Computed values

- ReI<sub>2</sub>Cl<sub>2</sub> (Fdd2): r²SCAN+rVV10 total spin moment 0.00 μB/formula unit
- W<sub>5</sub>TcAs<sub>12</sub> (P-1): r²SCAN total spin moment 0.00 μB/formula unit
- InAlS3 (P61): HSE06 total spin moment 0.00 μB/formula unit
- Rh<sub>2</sub>GeSb (Pmc2<sub>1</sub>): r²SCAN total spin moment 0.00 μB/formula unit
- TiCr<sub>2</sub>B<sub>2</sub> (I4/mmm): r²SCAN total spin moment 0.00 μB/formula unit
- Fe7Mo6 (R-3m): HSE06 (remark: other calculations of this phase find no net moment) total spin moment 20.88 μB/formula unit
- TiV3Sn2Ge2 (P3m1): r²SCAN (remark: doubtful) total spin moment 0.17 μB/formula unit
- CuGaO<sub>2</sub> (P3m1): PBE+D3(BJ) total spin moment 0.13 μB/formula unit